Computed values

Formula, Symmetry, System, Functional, Remark, Result, measured
2H-CuAlO2, P63/mmc, -, MACE-MPA-0 (machine-learned potential), -, elastic constant C44 37.19 GPa; Poisson's ratio (Hill average) 0.308; longitudinal speed of sound in a polycrystal 7.354 km/s; transverse speed of sound in a polycrystal 3.872 km/s; elastic Debye temperature 592.2 K, -
rocksalt ScSb, "Fm3̄m, no. 225", -1% (110) biaxial strain, PBEsol, -, "density of states within about 0.2 eV of the Fermi level 0.184 states/eV per atom; mean Fermi velocity 6.979 10⁵ m/s; Drude plasma energy (mean over directions) 3.075 eV; resistivity times mean free path, ρλ (mean over directions) 36.77 10⁻¹⁶ Ω m²; energy relative to the unstrained cell 2.020 meV/atom; mean in-plane stress, positive in tension -1.365 GPa", -
ScFe2P2, I4/mmm, -, PBE, -, density 5.64 g/cm³; energy above competing phases -37 meV/atom; cohesive energy 5.17 eV/atom; states at Fermi level 0.52 per eV per atom, -
silicon containing 10^19.5 In atoms/cm³ and 10^20 Sn atoms/cm³ as grown in a 10^0 bar hydrogen ambient at 550 °C, -, -, VASP (PBEsol with hybrid band edges), "in holes, at the solubility limit", log10 of the doping limit per cm³ 13.38, -
monoclinic Ag₂AuSbTe₃, "Cc, no. 9", -, r2SCAN+rVV10, -, formation energy 0.0 eV/atom, -
β-W, -, "(111)-oriented surface, 4.0 Å thin film", PBE, doubtful: it includes the strain energy of another functional's geometry, surface energy 3.5 J/m2, W (Im-3m): mean surface energy = 2.8 J/m² (crystal-vapor)
Eu2CdAs2, Cmc21, -, r2SCAN, -, density 6.89 g/cm³; energy above competing phases -11 meV/atom; cohesive energy 3.38 eV/atom; states at Fermi level 0.07 per eV per atom, -
antiperovskite Ca₃GeN, -, -, r2SCAN, the magnetic order is undecided, largest atomic moment 0.30 μB; magnetisation 0.06 T; size of the spin polarisation at Fermi level 44 %; lead of parallel spins over the best other order 2 meV per magnetic atom, -